Sc4MgRh2 (space group R-3m) by DFT-r2SCAN → volume 20.0 Å³ per atom
bixbyite diindium trioxide, tungsten dopant on an indium site by DFT-HSE06 (remark: shallow levels aren't counted) → only stable charge 3 e
AsSe2 (space group C2) by r²SCAN with spin–orbit coupling → undoped Seebeck coefficient (best conducting, 600 K) 299 μV/K, undoped Seebeck coefficient (best conducting, 900 K) 209 μV/K, undoped Seebeck coefficient (second, 600 K) 744 μV/K, undoped Seebeck coefficient (second, 900 K) 485 μV/K, undoped Seebeck coefficient (third, 600 K) -1061 μV/K, undoped Seebeck coefficient (third, 900 K) -748 μV/K
TiFeCoNi (space group Pmmm) by DFT-r2SCAN → field gradient Vzz (Ti) 0.40 ×10²¹ V/m², field gradient's asymmetry (Ti) 0.43, quadrupole coupling size (Ti) 2.37 MHz, highest NQR line (Ti) 0.498 MHz, field gradient Vzz (Fe) 4.10 ×10²¹ V/m², field gradient's asymmetry (Fe) 0.39